{"formula": "tetragonal Ni2CaSb2", "sg": "P4/nmm, No. 129", "xc": "r²SCAN+rVV10", "remark": "doubtful: it includes the strain energy of another functional's geometry", "total-energy difference E − E_I4/mmm [meV/atom]": -22.93}